Computed values

Formula  Symmetry  Theory  Cell volume [Å³]  Number of atoms in the cell
tantalum monophosphide  Cmcm, orthorhombic  TM  119.1  8